{"formula": "SrCaSeTe", "sg": "R3m", "xc": "PET-OMat-S+D3(BJ) (machine-learned potential)", "cell volume V (hexagonal axes, 12 atoms) [Å³]": 366.8, "volume per atom [Å³]": 30.57}
{"formula": "Ag", "xc": "EAM (force field)", "cell volume V [Å³]": 68.42, "number of atoms in the cell": 4}
{"formula": "intermetallic Fe3Al", "sg": "#139", "xc": "r²SCAN", "cell volume V [Å³]": 97.04, "number of formula units Z": 2}
{"formula": "intermetallic CoIr3Be4", "sg": "#229", "xc": "r²SCAN", "cell volume V [Å³]": 167.2, "number of atoms in the cell": 16, "volume per atom [Å³]": 10.45}
{"formula": "HfZr2W3N6 (hafnium zirconium tungsten nitride)", "sg": "#143", "xc": "PET-MAD-S 1.6 (machine-learned potential)", "cell volume V (Z = 1) [Å³]": 140.2}
{"formula": "BNO4", "sg": "#19", "xc": "r2SCAN+rVV10", "cell volume V [Å³]": 289.9, "number of atoms in the cell": 24}
{"formula": "NaLuS2 (sodium lutetium sulfide)", "sg": "#166", "xc": "r²SCAN", "cell volume V (hexagonal axes) [Å³]": 259.1, "number of formula units Z": 3}
{"formula": "argyrodite-type Ag7AsS6", "xc": "HSE", "cell volume V [Å³]": 1191, "number of formula units Z": 4, "volume per atom [Å³]": 21.26}
{"formula": "intermetallic W3Mo3Al2", "sg": "#155", "xc": "mBEEF", "cell volume V (hexagonal axes) [Å³]": 357.3, "number of formula units Z": 3}
{"formula": "SnPtTe3S", "sg": "#156", "xc": "DFT-LDA", "remark": "doubtful: it relaxed to a cell whose proportions differ from the given one's by over 8%", "cell volume V (Z = 1) [Å³]": 144.5, "volume per atom [Å³]": 24.09}
{"formula": "YAg2Si2 (yttrium silver silicide)", "sg": "#69", "xc": "MACE-MPA-0 (machine-learned potential)", "cell volume V (Z = 4) [Å³]": 374.5, "volume per atom [Å³]": 18.72}
{"formula": "VCoGe", "sg": "F-43m", "xc": "GGA-PBEsol", "cell volume V [Å³]": 161.7, "number of formula units Z": 4}
{"formula": "MnF3", "sg": "R-3c", "xc": "r²SCAN", "cell volume V (hexagonal axes) [Å³]": 324.2, "number of atoms in the cell": 24}
{"formula": "In2AlP3 (indium aluminum phosphide)", "sg": "#119", "xc": "r2SCAN+D3(BJ)", "cell volume V [Å³]": 282.0, "number of atoms in the cell": 12}
{"formula": "HfRuSi", "sg": "Pnma", "xc": "PET-OMat-S (machine-learned potential)", "cell volume V [Å³]": 190.8, "number of formula units Z": 4}
{"formula": "WMoC (tungsten molybdenum carbide)", "sg": "#29", "xc": "PET-MAD-S 1.6 (machine-learned potential)", "cell volume V (Z = 4) [Å³]": 149.2}
{"formula": "CaMnSn", "sg": "P4/nmm", "xc": "HSE", "cell volume V (6 atoms) [Å³]": 155.9, "volume per atom [Å³]": 25.99}
{"formula": "ScTe", "sg": "Fm-3m", "xc": "PET-OMAD-S (machine-learned potential)", "cell volume V [Å³]": 194.5, "number of formula units Z": 4}
{"formula": "Sr2GeO4", "sg": "#139", "xc": "N12", "cell volume V (Z = 2) [Å³]": 178.7}
{"formula": "Sr2La2O5 (strontium lanthanum oxide)", "sg": "#166", "xc": "r²SCAN", "cell volume V (hexagonal axes, Z = 3) [Å³]": 459.8}
{"formula": "SrZrV2O8 (strontium zirconium vanadium oxide)", "sg": "#164", "xc": "r2SCAN0", "cell volume V (Z = 1) [Å³]": 185.2, "volume per atom [Å³]": 15.43}
{"formula": "AcCuF6 (actinium copper fluoride)", "sg": "#166", "xc": "GGA-PBEsol", "cell volume V (hexagonal axes) [Å³]": 300.6, "number of atoms in the cell": 24, "volume per atom [Å³]": 12.53}
{"formula": "rock-salt YN", "xc": "r²SCAN", "cell volume V (Z = 4) [Å³]": 117.4}
{"formula": "Y6Ge2Te3Se", "sg": "C2", "xc": "r²SCAN", "cell volume V (24 atoms) [Å³]": 656.1}